Simulation summary

| Formula | Symmetry | Case | Theory | Average surface energy [J/m²] | Isotropic part of the mean tensile surface stress [N/m] |
|---|---|---|---|---|---|
| rhombohedral Sr4IrO6 (10-11) | #167 | outermost layer O, subsurface 2 Sr and, on the other side, outermost layer Sr, subsurface 2 O | r2SCAN | 1.18 | 0.4 |
| B1 CdSe (100) | - | outermost layer CdSe, subsurface CdSe | r2SCAN | 0.27 | 0.1 |
| tetragonal V7Cr (001) | #139 | outermost layer 2 V, subsurface 2 V and VCr and, on the other side, outermost layer 2 V, subsurface VCr | r2SCAN | 2.43 | 1.4 |
| YCo3B2 | P6/mmm | (10-10) surface, ending in B over 2 Co and, on the other side, ending in YCo over B | r2SCAN | 2.61 | 0.7 |